DFT results

Formula; Symmetry; System; Theory; Remark; Result; expt.
ZrTi2Pd3; P4/mmm; -; r²SCAN; -; "400–700 nm absorption cross section per volume of a sphere in water in the small-particle limit 21 μm²/μm³; 700–1350 nm absorption cross section per volume of a sphere in water in the small-particle limit 4.7 μm²/μm³"; -
wurtzite gallium mononitride; -; nearest-neighbor Cd_Ga–As_N pair; r²SCAN; As_N–Cd_Ga can rearrange into a lower defect; "lowest obtained energy ΔE_min at 3.23 Å defect spacing and charge -1, measured from the closest-pair configuration -0.62 eV; lowest obtained energy ΔE_min at 3.73 Å defect spacing and charge -1, measured from the closest-pair configuration -0.34 eV; lowest obtained energy ΔE_min at 3.74 Å defect spacing and charge -1, measured from the closest-pair configuration -0.30 eV; lowest obtained energy ΔE_min at 4.54 Å defect spacing and charge -1, measured from the closest-pair configuration -0.14 eV"; -
K2CdI4; P21/m; -; r²SCAN+rVV10; -; "average QTAIM charge of K 0.85 e; average QTAIM charge of Cd 0.80 e; average QTAIM charge of I -0.62 e"; -
LaMnOSe2; C2/m; -; r²SCAN + spin-orbit coupling; -; spin magnetization 0.48 T; -
ScRh6SiAs3; P-6m2; -; r²SCAN; -; magnetic moment per atom 0.00 μ_B/atom; -
MgCr4S8; F-43m; -; r²SCAN; -; magnetic moment per atom 0.77 μ_B/atom; -
half-Heusler ZrCoSb; -; -; r²SCAN + spin-orbit coupling; -; "valence-band spin splitting 0.00 meV; valence-band spin-splitting coefficient α 0.08 eV Å; conduction-electron spin splitting 4 meV; conduction-band spin-splitting constant α 0.11 eV Å"; -
diamond cubic Si; Fd-3m; -; r²SCAN; -; bulk modulus B_0 97 GPa; bulk modulus 102 GPa (diamond structure, single crystal)
Li2Te2O5; Pbcn; (110) surface, slab: large; the study of adsorption in HSE06 (starting from r²SCAN's structures); -; OH adsorption energy (HSE06) 1.95 eV; -
Y3Cu2Sn4; C2/m; -; r²SCAN; -; "wavelength at the reflectance minimum 440 nm; reflectance R(λ_dip) 46 %"; -
C14H14MnN10; P21/c; -; r²SCAN + spin-orbit coupling; -; "magnetocrystalline anisotropy energy per unit volume 0.0080 MJ/m³; MAE 0.020 meV per magnetic atom"; -
LuCOB; Cm; -; r²SCAN; signs depend on the cell's orientation; "clamped-ion electro-optic coefficient r62 -0.75 pm/V; clamped-ion electro-optic coefficient r21 -0.75 pm/V; clamped-ion electro-optic coefficient r33 0.24 pm/V; clamped-ion electro-optic coefficient r11 0.32 pm/V; clamped-ion electro-optic coefficient r42 -0.46 pm/V; clamped-ion electro-optic coefficient r31 0.33 pm/V"; -